Simulation summary

We ran PET-OMat-S (machine-learned potential) on trigonal LaAl2As2 [P-3m1] and found that its lowest optical phonon at the zone centre (negative if imaginary) is 107.1 cm⁻¹.

We ran SevenNet-l3i5 (machine-learned potential) on trigonal TiTa3Al2C2 [P3m1] and found that its lowest optical phonon at the zone centre (negative if imaginary) is 50.17 cm⁻¹.

When tetragonal NiAgRu2 [I4/mmm] is calculated with PET-OMat-S (machine-learned potential), the lowest optical phonon at the zone centre (negative if imaginary) is 102.2 cm⁻¹.

We ran PBEsol on SrCa3O4 [R-3m] and found that its lowest optical phonon at the zone centre (negative if imaginary) is 102.1 cm⁻¹.

We ran PET-MAD-S 1.6 (machine-learned potential) on tetragonal WIr2Al [P4/mmm] and found that its lowest optical phonon at the zone centre (negative if imaginary) is 99.15 cm⁻¹.

We ran MACE-MPA-0 (machine-learned potential) on Au2InSn [P-6m2] and found that its lowest optical phonon at the zone centre (negative if imaginary) is 48.19 cm⁻¹.

We ran PBEsol on W2RuCu [I4/mmm] and found that its lowest optical phonon at the zone centre (negative if imaginary) is 84.05 cm⁻¹, its resistivity from phonons at 300 K (in the basal plane) is 36.78 μΩ cm, its resistivity from phonons at 300 K (along c) is 96.26 μΩ cm, its electron-phonon coupling constant λ is 1.570 and its electrons' mean free path at 300 K is 3.352 nm.

When orthorhombic BiGaPAs [Pmm2] is calculated with PET-MAD-S 1.6 (machine-learned potential), the lowest optical phonon at the zone centre (negative if imaginary) is 54.67 cm⁻¹.

We ran PET-OMAD-S (machine-learned potential) on Au2BiSn [P-6m2] and found that its lowest optical phonon at the zone centre (negative if imaginary) is 55.11 cm⁻¹.

When rhombohedral ZrTaSi2 [R-3m] is calculated with PBEsol, the lowest optical phonon at the zone centre (negative if imaginary) is 143.5 cm⁻¹, the resistivity from phonons at 300 K (in the basal plane) is 46.49 μΩ cm, the resistivity from phonons at 300 K (along c) is 49.59 μΩ cm, the electron-phonon coupling constant λ is 0.807 and the electrons' mean free path at 300 K is 2.828 nm.

We ran GFN1-xTB (tight binding) on cubic gallium arsenide (+2.4% strain along the [110] axis, no transverse cell relaxation) and found that its lowest optical phonon at the zone centre (negative if imaginary) is 198.0 cm⁻¹.

We ran r2SCAN on hexagonal Sc2Al [P63/mmc] and found that its lowest optical phonon at the zone centre (negative if imaginary) is 94.35 cm⁻¹, its resistivity from phonons at 300 K (in the basal plane) is 106.8 μΩ cm, its resistivity from phonons at 300 K (along c) is 41.62 μΩ cm, its electron-phonon coupling constant λ is 0.565 and its electrons' mean free path at 300 K is 2.161 nm.

We ran r2SCAN on trigonal TiNbB [P3m1] and found that its lowest optical phonon at the zone centre (negative if imaginary) is 223.8 cm⁻¹, its resistivity from phonons at 300 K (in the basal plane) is 28.21 μΩ cm, its resistivity from phonons at 300 K (along c) is 94.02 μΩ cm, its electron-phonon coupling constant λ is 0.378 and its electrons' mean free path at 300 K is 3.900 nm.

When rhombohedral BeZnS2 [R3m] (uniaxial [0001] strain of +1.5%) is calculated with PBEsol, the lowest optical phonon at the zone centre (negative if imaginary) is 111.2 cm⁻¹, the mean lattice thermal conductivity at 300 K is 26.36 W/(m K), the lattice thermal conductivity along the c axis at 300 K is 22.05 W/(m K) and the mean lattice thermal conductivity at 300 K with a single isotope of each element is 28.53 W/(m K).

When trigonal AuCuIn [P3m1] is calculated with MACE-MPA-0 (machine-learned potential), the lowest optical phonon at the zone centre (negative if imaginary) is 48.66 cm⁻¹.

We ran r2SCAN on HfNbC2 [R-3m] (on the lattice of HfZrC2) and found that its lowest optical phonon at the zone centre (negative if imaginary) is 112.2 cm⁻¹.